Simulation summary

Fe₂Co₂Al₇ [#12] by PBEsol+DMFT at 600 K with a fixed double counting, paramagnetic => Eg (DMFT, paramagnetic) 0.0 eV, correlation-induced mass enhancement calculated with DMFT 1.75, Sommerfeld parameter γ per f.u. in dynamical mean-field theory (DMFT) 40.1 mJ/(mol K²), max. local √⟨m_z²⟩ (DMFT) 1.79 μ_B, maximum single-axis long-lived local moment of the paramagnetic phase from DMFT 0.68 μ_B